Computed values

* Ti₂WC₃ (P6₃/mmc, #194): r2SCAN meta-GGA total magnetic moment per formula unit 0.00 μB
* Fe₃Si (I4/mmm, #139): r2SCAN meta-GGA magnetic moment 7.41 μB per formula unit
* LaHSe (P6̄m2, #187): r2SCAN meta-GGA net magnetic moment 0.00 μB per formula unit
* hexagonal Mn3Sn (P63/mmc): AM05 (remark: other calculations of this phase find no net moment) total magnetic moment 9.81 μB per formula unit
* NiCu2GeP4 (P21): r2SCAN+rVV10 total magnetic moment 0.00 μB per formula unit
* K₂NiF₆ (Fm3̄m, #225): r2SCAN meta-GGA magnetic moment per formula unit 0.00 μB
* K₂PdTe₂ (Immm, #71): r2SCAN+rVV10 net moment per formula unit 0.00 μB
* Ni₆MoO₉ (R3̄, #148): r2SCAN+U total spin moment 0.00 μB per formula unit
* SrLaN₄ (C2, #5): r2SCAN meta-GGA magnetic moment 0.00 μB per formula unit
* Ir₂SiS₃ (P2₁, #4): HSE06 hybrid DFT magnetic moment 0.00 μB/formula unit
* CuPd2Cl6 (P-1): r2SCAN+rVV10 total magnetic moment 0.00 μB per formula unit
* Y₃RuSb₄ (Pbcm, #57): r2SCAN+rVV10 net magnetic moment 0.00 μB per formula unit
* MnPdS₂ (R3̄m, #166): DFT-LDA (remark: other calculations of this phase find no net moment) magnetic moment per formula unit 1.88 μB
* MnV(PO₄)₂ (P1, #1): r2SCAN+U net magnetic moment 0.00 μB per formula unit
* Ba2SiSe4 (Pnma): r2SCAN+rVV10 net moment per formula unit 0.00 μB
* RbNaCdTe₂ (I4̄m2, #119): r2SCAN meta-GGA net magnetic moment 0.00 μB/formula unit
* Mg₃RuO₅ (Cmme, #67): r2SCAN meta-GGA (remark: the magnetic order is undecided) net moment 0.00 μB/formula unit
* CaY₂H₆ (I4/mmm, #139): r2SCAN meta-GGA total spin moment 0.00 μB per formula unit
* PbSb₂Te₄ (R3̄m, #166): r2SCAN+rVV10 net moment per formula unit 0.00 μB
* GdS₂Br₂ (P1̄, #2): r2SCAN+rVV10 magnetic moment 0.00 μB per formula unit
* Sr₃PbO₄ (Pm3̄m, #221): r2SCAN meta-GGA net magnetic moment 0.00 μB per formula unit
* KMo14Se4 (P4/mmm): r2SCAN meta-GGA magnetic moment 0.00 μB/formula unit
* Mg₂Ni₆N (Fm3̄m, #225): r2SCAN meta-GGA total spin moment per formula unit 0.79 μB
* SrSiN₂ (Cmce, #64): r2SCAN meta-GGA total spin moment 0.00 μB/formula unit
* Cs₄CrSe₄ (I4̄2m, #121): vdW-DF2 (remark: another spin order may be lower) net moment per formula unit 2.00 μB
* LiMnPO₄ (I4̄, #82): DFT (PBEsol) (remark: other calculations of this phase find no net moment) magnetic moment per formula unit 5.00 μB
* Ba₃HfO₅ (P4/mmm, #123): r2SCAN+rVV10 magnetic moment 0.00 μB per formula unit
* Fe₃CoB₄ (Pm, #6): r2SCAN meta-GGA net magnetisation per formula unit 0.00 μ_B
* ScMgP8 (P-1): DFT (PBEsol) total spin moment per formula unit 0.00 μB
* VGeO₄ (I4₁md, #109): LAK (remark: other calculations of this phase find no net moment) magnetic moment 1.00 μB per formula unit
* Ca2NiIO6 (P21/c): r2SCAN+U total magnetic moment 1.08 μB per formula unit
* Li₃CuV₂O₆ (C2/m, #12): r2SCAN meta-GGA (remark: another spin order may be lower) total magnetic moment 2.00 μB/formula unit